DFT results

Ca5PdAg4 (P4/mmm, tetragonal)
functional: r²SCAN
shear modulus: 19.1 GPa
Young's modulus: 49.9 GPa
Poisson ratio: 0.31
density: 5.06 g/cm³
hydrostatic bulk modulus: 43.9 GPa
universal anisotropy index: 0.10

Co2Ni (Cmcm, orthorhombic)
functional: r²SCAN
shear modulus: 104 GPa
Young's modulus: 271 GPa
Poisson ratio: 0.30
density: 9.23 g/cm³
hydrostatic bulk modulus: 227 GPa
universal anisotropy index: 0.20